Simulation summary

In the lab, WCoB (Pnma) shows a density of 13.69 g/cm³.
Task: estimate the r2SCAN+rVV10 result for WCoB (Pnma, #62).
Answer: theoretical density 14.00 g/cm^3, decomposition energy (negative if stable) -20 meV/atom, cohesive energy of the solid 6.95 eV/atom and DOS at the Fermi level 0.20 per eV per atom

Q: What does r2SCAN+rVV10 give for CsPbPuCl6 (P1)?
A: The energy above the convex hull is 43 meV/atom, the cohesive energy of the solid is 3.82 eV/atom, the theoretical density is 4.76 g/cm^3 and the ΔHf (incl. SOC) is -2.056 eV/atom.